We ran PET-OMat-S (machine-learned potential) on Ni3 Si8 V1 (space group Cmmm) and found that its unit-cell volume is 331.4 Å³ and its number of formula units Z is 2.
When Al1 In5 P6 (space group P31m) is calculated with PBEsol, the unit-cell volume (Z = 1) is 293.5 Å³.
When pyrite-type RhSe2 is calculated with BEEF-vdW, the unit-cell volume (Z = 4) is 231.6 Å³ and the volume per atom is 19.30 Å³.
We ran r2SCAN on gamma-Ca2GeO4 and found that its unit-cell volume (28 atoms) is 404.6 Å³.
When tetragonal WSi2 (space group I4/mmm) is calculated with MACE-MPA-0 (machine-learned potential), the unit-cell volume is 81.06 Å³ and the number of atoms in the cell is 6.
When Pb3Sn3S4Se2 (space group Cm) is calculated with PBEsol, the unit-cell volume (24 atoms) is 612.6 Å³.
We ran r2SCAN on CaHfO3 (space group R-3) and found that its unit-cell volume (hexagonal axes) is 404.7 Å³ and its number of atoms in the cell is 30.
When Rb2Tl8S5 (space group I422) is calculated with r2SCAN+rVV10, the unit-cell volume (30 atoms) is 891.9 Å³ and the volume per atom is 29.73 Å³.
We ran r2SCAN on Hf1 Ni1 Zr1 (space group Pnma) and found that its unit-cell volume (Z = 4) is 224.2 Å³.
When ordered BeSe0.75S0.25 (space group I-42m) is calculated with HSE06, the unit-cell volume (16 atoms) is 261.1 Å³.
We ran r2SCAN on B1 F2 O1 Rb1 (space group Pnma) and found that its unit-cell volume is 294.0 Å³, its number of atoms in the cell is 20 and its volume per atom is 14.70 Å³.
We ran MACE-MPA-0 (machine-learned potential) on In1 N4 Ti3 (space group Pm-3m) and found that its unit-cell volume (Z = 1) is 84.35 Å³.
We ran PET-OMAD-S (machine-learned potential) on In3AlNP3 (space group Cm) and found that its unit-cell volume (16 atoms) is 344.5 Å³.
When Mn2 Ni1 P2 V1 (space group Pmc21) is calculated with r2SCAN, the unit-cell volume is 146.6 Å³, the number of formula units Z is 2 and the volume per atom is 12.22 Å³.
When RaPbSO6 (space group P312) is calculated with r2SCAN+rVV10, the unit-cell volume is 135.5 Å³ and the number of atoms in the cell is 9.
We ran PET-MAD-S 1.6 (machine-learned potential) on Mo2 S8 Sn1 Ti1 (space group C2/m) and found that its unit-cell volume is 490.7 Å³ and its number of formula units Z is 2.
When Li1 Mg2 Pt3 Sb3 (space group P3m1) is calculated with r2SCAN, the unit-cell volume (Z = 1) is 182.9 Å³.
We ran r2SCAN+U on F7 Fe2 Li3 (space group C2/c) and found that its unit-cell volume is 519.4 Å³ and its number of formula units Z is 4.
When F6 Ga1 Gd1 (space group R-3) is calculated with r2SCAN, the unit-cell volume (hexagonal axes) is 361.7 Å³ and the number of atoms in the cell is 24.
When Ag1 O4 V1 Zn1 (space group I-4) is calculated with r2SCAN, the unit-cell volume (Z = 2) is 213.4 Å³.
When Br4 Cl3 Nb3 S1 (space group P3m1) is calculated with r2SCAN+rVV10, the unit-cell volume (Z = 1) is 261.6 Å³.
When Ag2 Nb1 O6 Ta1 (space group R-3) is calculated with MACE-MPA-0+D3(BJ) (machine-learned potential), the unit-cell volume (hexagonal axes) is 369.3 Å³, the number of formula units Z is 3 and the volume per atom is 12.31 Å³.
We ran PBE on Ca1 La2 Mo1 O6 (space group R-3) and found that its unit-cell volume (hexagonal axes, Z = 3) is 432.5 Å³.
When wurtzite AlN (space group P63mc) is calculated with MACE-MPA-0+D3(BJ) (machine-learned potential), the unit-cell volume is 41.68 Å³, the number of atoms in the cell is 4 and the volume per atom is 10.42 Å³.